Computed values

* Fe3PdP2 [Pmc21]: DFT (r2SCAN) states at the Fermi level per eV per atom of its element (Fe 3d) 0.36, states at the Fermi level per eV per atom of its element (Pd 4d) 0.12, states at the Fermi level per eV per atom of its element (P 3p) 0.076
* chalcopyrite AgInSe2 [I-42d], Na substituting for Ag, 1 in 8: DFT (r2SCAN) substitution energy -1.7 eV
* TiNbMo₄ [Cmmm, No. 65]: DFT (r2SCAN) bulk modulus 222 GPa
* Ra₂NbMoO₆ [Fm-3m, No. 225]: r2SCAN+U net moment 0.0 μB/atom
* CaZn₂Al₂ [I4/mmm, No. 139], (0 0 1) slab, top layer a half-occupied layer of Ca, then Zn: DFT (r2SCAN) surface energy 1.4 J/m2
* Ag₂HgGeSe₃S [Cm, No. 8]: HSE06 with spin–orbit coupling undoped Seebeck coefficient (600 K) -473 μV/K, undoped Seebeck coefficient (900 K) -325 μV/K
* Sc4PtCu2Ga [R-3m]: DFT (r2SCAN) nearest neighbours (Sc–Pt) 2.78 Å, nearest neighbours (Sc–Cu) 2.79 Å, nearest neighbours (Sc–Ga) 2.86 Å
* ordered Cs₀.₂₅K₀.₂₅Rb₀.₅MgAs [I4mm, No. 107]: PET-OMat-S (machine-learned potential) bulk modulus 21 GPa